Simulation summary

r²SCAN with HSE06 band edges gives AgNb deposited on a-Al2O3 (remark: a learned potential made the glass; doubtful) a hole barrier of 4.332 eV. r²SCAN with HSE06 band edges gives MnPt deposited on a-Al2O3 (remark: a learned potential made the glass; doubtful) a hole barrier of 3.54 eV. r²SCAN with hybrid band edges gives the a-Nd0.6Si0.4O1.7/4H-SiC interface (remark: a learned potential made the glass; 4f levels left out) a hole barrier of 1.936 eV. r²SCAN with HSE06 band edges gives Sn3Nb deposited on a-Al2O3 (remark: a learned potential made the glass; doubtful) a hole barrier of 4.11 eV. r²SCAN+rVV10 with HSE06 band edges gives the Co2MnAl(100)/KrF2(101) interface (remark: this method failed a lab check: a barrier's change between two metals on one substrate) a hole barrier of 4.22 eV. r²SCAN with hybrid band edges predicts that amorphous Al2Mg2O5 on GaN (remark: a learned potential made the glass) has a hole barrier of 1.555 eV. r²SCAN with hybrid band edges gives amorphous La0.7Si0.3O1.65 on 4H-SiC (remark: a learned potential made the glass) a hole barrier of 1.40 eV. r²SCAN+rVV10 with HSE06 band edges predicts that 1L BiOI on a Ga(010) electrode (remark: this method failed a lab check: a barrier's change between two contacts, against spectra) has a hole barrier of 2.324 eV. r²SCAN with HSE06 band edges gives crystalline IrRu deposited on a-HfSiO4 (remark: a learned potential made the glass; doubtful) a hole barrier of 3.706 eV. r²SCAN with HSE06 band edges gives largely disordered Tl deposited on a-Al2O3, with 4.5 O/nm² at the interface (remark: a learned potential made the glass; doubtful) a hole barrier of 3.542 eV. r²SCAN+rVV10 with HSE06 band edges predicts that 1L BiOBr on a Pd(111) electrode (remark: this method failed a lab check: a barrier's change between two contacts, against spectra) has a hole barrier of 3.30 eV. r²SCAN with HSE06 band edges gives largely disordered RuSc deposited on a-ZrO2, with 4.5 O/nm² at the interface (remark: a learned potential made the glass; doubtful) a hole barrier of 4.268 eV. r²SCAN with HSE06 band edges gives CaTi deposited on a-SiO2 (remark: a learned potential made the glass; doubtful) a hole barrier of 6.202 eV. r²SCAN with HSE06 band edges gives La3Ir deposited on a-HfO2 (remark: a learned potential made the glass; doubtful) a hole barrier of 4.58 eV. r²SCAN with HSE06 band edges gives Ir3Ti deposited on a-ZrO2 (remark: a learned potential made the glass; doubtful) a hole barrier of 3.29 eV. r²SCAN with HSE06 band edges gives crystalline Mg deposited on a-HfO2 (remark: a learned potential made the glass; doubtful) a hole barrier of 4.536 eV. r²SCAN with hybrid band edges gives the a-P0.5Zr0.5O1.37N0.59/4H-SiC interface (remark: a learned potential made the glass) a hole barrier of 1.22 eV. r²SCAN+rVV10 with HSE06 band edges gives the TmTl(100)/monoclinic Ga2O3(100) interface (remark: this method failed a lab check: a barrier's change between two metals on one substrate; 4f levels left out) a hole barrier of 4.17 eV. r²SCAN with HSE06 band edges predicts that Ta3W deposited on a-SiO2 (remark: a learned potential made the glass; doubtful) has a hole barrier of 5.087 eV. r²SCAN with HSE06 band edges gives BaCd deposited on a-HfO2 (remark: a learned potential made the glass; doubtful) a hole barrier of 4.69 eV. r²SCAN+rVV10 with HSE06 band edges predicts that monolayer BiOCl on Ta(100) (remark: this method failed a lab check: a barrier's change between two contacts, against spectra) has a hole barrier of 4.17 eV. r²SCAN with HSE06 band edges predicts that crystalline CrNb deposited on a-ZrO2, with 2 O/nm² at the interface (remark: a learned potential made the glass; doubtful) has a hole barrier of 4.025 eV. r²SCAN with HSE06 band edges predicts that the interface between Sr and InGaP2(110) (remark: this method failed a lab check: a barrier's change between two contacts on one III–V crystal; this method failed a lab check: a barrier's change between two nitrides or other such compounds on Si or Ge) has a hole barrier of 0.99 eV. r²SCAN with HSE06 band edges predicts that RhV deposited on a-ZrO2 (remark: a learned potential made the glass; doubtful) has a hole barrier of 3.75 eV. r²SCAN with hybrid band edges predicts that the a-La0.8Ta0.2O1.7/4H-SiC interface (remark: a learned potential made the glass) has a hole barrier of 1.894 eV. r²SCAN with hybrid band edges gives the a-Hf0.8Ga0.2O1.9/GaN interface (remark: a learned potential made the glass) a hole barrier of 0.992 eV. r²SCAN with HSE06 band edges gives HfZr deposited on a-SiO2 (remark: a learned potential made the glass; doubtful) a hole barrier of 5.71 eV. r²SCAN with HSE06 band edges predicts that Ir3W deposited on a-HfO2 (remark: a learned potential made the glass; doubtful) has a hole barrier of 3.18 eV. r²SCAN with hybrid band edges gives the a-Ta0.8Si0.2O1.46N0.63/GaN interface (remark: a learned potential made the glass) a hole barrier of -0.019 eV. r²SCAN with HSE06 band edges predicts that Fe3Y deposited on a-Al2O3 (remark: a learned potential made the glass; doubtful) has a hole barrier of 4.823 eV. r²SCAN with HSE06 band edges predicts that W3Ir deposited on a-ZrO2 (remark: a learned potential made the glass; doubtful) has a hole barrier of 3.81 eV. r²SCAN with hybrid band edges predicts that the a-Ge0.9Ta0.1O2.05/4H-SiC interface (remark: a learned potential made the glass) has a hole barrier of 3.223 eV.